Formula, Symmetry, Theory, Result, experiment
In1 La1 O1 P1, R3̄m, r2SCAN, vibrational contribution to the entropy at 50 K 12.4 J/(mol K); vibrational contribution to the entropy at 100 K 38.8 J/(mol K); vibrational contribution to the entropy at 200 K 85.6 J/(mol K); vibrational contribution to the entropy at 298 K 120.0 J/(mol K); vibrational contribution to the entropy at 600 K 185.6 J/(mol K); vibrational contribution to the entropy at 1000 K 236.0 J/(mol K), -
K₂Mn(SeO₄)₂·2H₂O, P1̄, r²SCAN+U, vibrational contribution to the entropy at 50 K 44 J/(mol K); vibrational contribution to the entropy at 100 K 129 J/(mol K); vibrational contribution to the entropy at 200 K 276 J/(mol K); vibrational contribution to the entropy at 298 K 391 J/(mol K); vibrational contribution to the entropy at 600 K 642 J/(mol K); vibrational contribution to the entropy at 1000 K 851 J/(mol K), -
Sr3Fe3NbSi2O14, P321, "harmonic phonons in HSE06 (as a correction to r²SCAN's, with PBEsol+U's Born charges)", "vibrational entropy at 298 K (HSE06) 472 J/(mol K); HSE06 harmonic constant-volume heat capacity C_V at 298 K 421 J/(mol K); high-to-low edge ratio of the lowest-lying vibrational band gap with the HSE06 hybrid functional (1 for a gapless spectrum) 1.1; highest Γ-point phonon frequency without LO-TO splitting (HSE06) 995 cm⁻¹; largest imaginary phonon frequency (HSE06, given as negative, 0 if none) 0 cm⁻¹; lowest ω_opt(Γ) from HSE06 (< 0 if imaginary) 58 cm⁻¹", -
As4 Ba2 Ni3, Fmmm, r2SCAN, E_hull 77 meV per atom; cohesion energy 3.99 eV per atom; D(E_F) 0.50 per eV per atom; band-structure Sommerfeld coefficient γ_band 10.71 mJ/(mol K²); crystal density 6.07 g cm⁻³, -
Ca8 P1 Zn2, C2/m, r2SCAN, E_hull 63 meV per atom; cohesion energy 2.43 eV per atom; D(E_F) 0.64 per eV per atom; band-structure Sommerfeld coefficient γ_band 16.6 mJ/(mol K²); crystal density 2.11 g cm⁻³, -
Mg2 Mn1 O4, P4₁22, r²SCAN+U, isochoric molar heat capacity at 50 K 5.6 J/(mol K); isochoric molar heat capacity at 100 K 30.1 J/(mol K); isochoric molar heat capacity at 200 K 88.2 J/(mol K); isochoric molar heat capacity at 298 K 123.2 J/(mol K); isochoric molar heat capacity at 600 K 158.9 J/(mol K); isochoric molar heat capacity at 1000 K 168.7 J/(mol K), -
Ca2 Ga1, Pnma, r2SCAN, E_hull 21 meV per atom; cohesion energy 2.72 eV per atom; D(E_F) 0.75 per eV per atom; band-structure Sommerfeld coefficient γ_band 5.28 mJ/(mol K²); crystal density 2.85 g cm⁻³, -
S1 Ta6, P1̄, r2SCAN, E_hull 0.0 meV per atom; cohesion energy 7.56 eV per atom; D(E_F) 0.50 per eV per atom; band-structure Sommerfeld coefficient γ_band 8.19 mJ/(mol K²); crystal density 15.18 g cm⁻³; formation energy E_f calculated with spin–orbit coupling (SOC) -0.332 eV per atom, S1 Ta6 (phase not stated): density = 15.21 g/cm³ (x-ray)
Al1 Mn4 Mo1, F4̄3m, r2SCAN, E_hull 185 meV per atom; cohesion energy 3.64 eV per atom; D(E_F) 0.63 per eV per atom; band-structure Sommerfeld coefficient γ_band 8.88 mJ/(mol K²); crystal density 7.11 g cm⁻³, -
In1 Pd3 Sb8, R3̄, r²SCAN+rVV10, E_hull 57 meV per atom; cohesion energy 3.44 eV per atom; D(E_F) 0.47 per eV per atom; band-structure Sommerfeld coefficient γ_band 13.4 mJ/(mol K²); crystal density 8.00 g cm⁻³; formation energy E_f calculated with spin–orbit coupling (SOC) -0.242 eV per atom, -
Ag1 Au2 Ge1, Fm3̄m, r2SCAN, E_hull 132 meV per atom; cohesion energy 3.32 eV per atom; D(E_F) 0.17 per eV per atom; band-structure Sommerfeld coefficient γ_band 1.56 mJ/(mol K²); crystal density 13.43 g cm⁻³; formation energy E_f calculated with spin–orbit coupling (SOC) 0.091 eV per atom, -
Ni6 Sb1 Ta1, P4/mmm, PBEsol+DMFT, electronic specific heat coefficient 23.336 mJ/(mol K²), -
crystalline Au₄Al, -, r2SCAN, ΔV/V on formation from the elements -1.32 %; energy of formation ΔE_f -102.5 kJ/mol; reaction energy for formation from competing phases -6.0 kJ/mol, -
LaZrIn2, Pmmm, r2SCAN, E_hull 72 meV per atom; cohesion energy 4.09 eV per atom; D(E_F) 0.58 per eV per atom; band-structure Sommerfeld coefficient γ_band 5.48 mJ/(mol K²); crystal density 7.35 g cm⁻³, -
Ti2RhIr5, Pbam, r2SCAN, E_hull 0.0 meV per atom; cohesion energy 7.07 eV per atom; D(E_F) 0.72 per eV per atom; band-structure Sommerfeld coefficient γ_band 13.52 mJ/(mol K²); crystal density 16.92 g cm⁻³; formation energy E_f calculated with spin–orbit coupling (SOC) -0.764 eV per atom, -
Ba2 Ge2 Rh1 Ru1, P4̄m2, PBEsol+DMFT, electronic specific heat coefficient 8.568 mJ/(mol K²), -